First-principles data

| formula | symmetry | functional | result |
|---|---|---|---|
| rhombohedral WV$_{3}$Ti$_{2}$ | R-3m | r2SCAN | volume of the unit cell (hexagonal axes) 276.0 Å³; number of atoms in the cell 18 |
| triclinic TiGeSi$_{2}$N$_{4}$O$_{2}$ | P1 | PBE | unit cell volume 137.9 Å³; number of atoms in the cell 10 |
| orthorhombic ordered CuCl$_{0.5}$I$_{0.5}$ | Pmc2$_{1}$ | SevenNet-l3i5 (machine-learned potential) | cell volume 190.4 Å³; number of atoms in the cell 8; volume per atom 23.81 Å³ |
| tetragonal ordered Sc$_{0.5}$Al$_{0.5}$N | P4/mmm | PET-OMAD-S (machine-learned potential) | unit cell volume (4 atoms) 39.66 Å³; volume per atom 9.916 Å³ |
| Heusler Pd2ZrAl | Fm-3m | OFR2 | volume of the conventional unit cell 261.8 Å³; number of atoms in the cell 16 |
| orthorhombic GaY$_{4}$N$_{5}$ | Immm | OFR2 | unit cell volume 270.9 Å³; number of formula units Z 2; volume per atom 13.55 Å³ |
| NiZnAs | P4/nmm | SevenNet-l3i5 (machine-learned potential) | unit cell volume 88.58 Å³; number of atoms in the cell 6 |
| HoAgSe2 | P212121 | r2SCAN+rVV10 | unit-cell volume 385.1 Å³; number of formula units Z 4 |
| triclinic TaInO$_{4}$ | P1 | PBEsol | cell volume (Z = 4) 291.5 Å³ |
| orthorhombic Al$_{2}$Ga$_{3}$InP$_{6}$ | C222 | PET-OMAD-S+D3(BJ) (machine-learned potential) | conventional cell volume (Z = 2) 491.3 Å³ |
| monoclinic NiZn$_{2}$TeO$_{6}$ | C2/c | r2SCAN+U | volume of the unit cell (40 atoms) 434.0 Å³ |
| hexagonal CuAl | P-6m2 | PET-MAD-S 1.6 (machine-learned potential) | unit cell volume 26.63 Å³; number of formula units Z 1 |